Calculated properties

Ta2Al3Si in Fmmm, no. 69 by r2SCAN meta-GGA -> lowest optical phonon at the zone centre (negative if imaginary) 85.99 cm⁻¹
RhSn2 in I4/mcm, no. 140, -1% equibiaxial strain in (001) by MACE-MPA-0 (machine-learned potential) -> lowest optical phonon at the zone centre (negative if imaginary) 85.27 cm⁻¹
CdZr2N in R-3m by GGA-PBEsol -> lowest optical phonon at the zone centre (negative if imaginary) 88.06 cm⁻¹, resistivity from phonons at 300 K (in the basal plane) 26.41 μΩ cm, resistivity from phonons at 300 K (along c) 34.62 μΩ cm, electron-phonon coupling constant λ 0.409, electrons' mean free path at 300 K 5.800 nm
PdNi2Zn in P4/mmm by HSE06 hybrid DFT -> lowest optical phonon at the zone centre (negative if imaginary) 132.6 cm⁻¹
triclinic CaGe2O5, -1% equibiaxial strain in (100) by rigid-ion Morse (force field) -> lowest optical phonon at the zone centre (negative if imaginary) 78.58 cm⁻¹
Ti2NbSb in P4/mmm, no. 123 by optB88-vdW -> lowest optical phonon at the zone centre (negative if imaginary) 128.5 cm⁻¹
K2PBr5 in I4mm, no. 107 by GGA-PBEsol -> lowest optical phonon at the zone centre (negative if imaginary) 17.66 cm⁻¹, mean electronic relative permittivity 3.788, long-wavelength refractive index (mean over directions) 1.946, birefringence (extraordinary less ordinary index) -0.257
In2TiF6 in C2/m, no. 12, +1.5% [001]/[010] shear strain by r2SCAN meta-GGA (remark: doubtful: it relaxed to a cell whose proportions differ from the given one's by over 8%) -> lowest optical phonon at the zone centre (negative if imaginary) 25.49 cm⁻¹, mean electronic relative permittivity 3.612, long-wavelength refractive index (mean over directions) 1.901
Pb2AlTaO6 in Fm-3m, no. 225, -2% equibiaxial strain in (001) by GGA-PBEsol -> lowest optical phonon at the zone centre (negative if imaginary) -79.24 cm⁻¹
RbBiSe2 in R-3m by vdW-DF2 -> lowest optical phonon at the zone centre (negative if imaginary) 45.41 cm⁻¹
Sc5Rh in C2/m, no. 12 by GGA-PBEsol -> lowest optical phonon at the zone centre (negative if imaginary) 100.6 cm⁻¹
calcium orthostannate in Pbam, no. 55 by GGA-PBEsol -> lowest optical phonon at the zone centre (negative if imaginary) 103.9 cm⁻¹, mean lattice thermal conductivity at 300 K 9.995 W/(m K), mean lattice thermal conductivity at 300 K with a single isotope of each element 10.15 W/(m K)
BeHg4SSe4 in R3m, no. 160 by r2SCAN meta-GGA -> lowest optical phonon at the zone centre (negative if imaginary) 14.33 cm⁻¹
NaIF6 in R-3 by r2SCAN meta-GGA -> lowest optical phonon at the zone centre (negative if imaginary) 38.94 cm⁻¹
In7N2P5 in R3m by SevenNet-l3i5 (machine-learned potential) -> lowest optical phonon at the zone centre (negative if imaginary) 31.38 cm⁻¹
Ti2CoAl3 in R-3m, no. 166, 4 GPa by EAM (force field) (remark: doubtful: it relaxed to a cell whose proportions differ from the given one's by over 8%) -> lowest optical phonon at the zone centre (negative if imaginary) -33.64 cm⁻¹
Rb2CaMgAs2 in P-4m2 by SOGGA -> lowest optical phonon at the zone centre (negative if imaginary) 63.55 cm⁻¹
BaSr2As2 in P-3m1, no. 164 by HSE06 hybrid DFT -> lowest optical phonon at the zone centre (negative if imaginary) 66.87 cm⁻¹
Na2YBiO4 in P2/m, no. 10, 5 GPa by GGA-PBEsol -> lowest optical phonon at the zone centre (negative if imaginary) 76.87 cm⁻¹, mean electronic relative permittivity 4.568, long-wavelength refractive index (mean over directions) 2.137
InAl2PSb2 in P3m1, no. 156 by PET-MAD-S 1.6 (machine-learned potential) -> lowest optical phonon at the zone centre (negative if imaginary) 39.42 cm⁻¹, mean lattice thermal conductivity at 300 K 13.29 W/(m K), lattice thermal conductivity across the c axis at 300 K 15.29 W/(m K), lattice thermal conductivity along the c axis at 300 K 9.297 W/(m K), mean lattice thermal conductivity at 300 K with a single isotope of each element 13.41 W/(m K)
AgZn2InO4 in I-42m, -3% uniaxial strain along [110] by GGA-PBEsol -> lowest optical phonon at the zone centre (negative if imaginary) 32.15 cm⁻¹
HfZr2 in P6/mmm by rev-vdW-DF2 -> lowest optical phonon at the zone centre (negative if imaginary) 89.94 cm⁻¹
Cd2SnGeAs4 in I-4, no. 82 by DFT-LDA -> lowest optical phonon at the zone centre (negative if imaginary) 43.88 cm⁻¹
Ta2CoAl3 in R-3m, no. 166, uniaxially strained by +1% along [11-20], zero transverse strain by HSE06 hybrid DFT -> lowest optical phonon at the zone centre (negative if imaginary) 104.5 cm⁻¹